DFT results

According to PBE+D3, Cs4As3Cl3 (Cm) has a unit cell volume (20 atoms) of 875.9 Å³ and a volume per atom of 43.79 Å³.
According to PBE+D4, Bi2TeSe2 (C2/m) has a conventional cell volume (Z = 4) of 605.3 Å³ and a volume per atom of 30.27 Å³.